| Compound | Symmetry | Theory | Result |
|---|---|---|---|
| CuAuSb | Pmm2 | PBEsol | cell volume (6 atoms) 109.9 Å³; volume per atom 18.31 Å³ |
| Ga₄Rh₃Mn | P4/mmm | r2SCAN | cell volume 109.4 Å³; number of atoms in the cell 8 |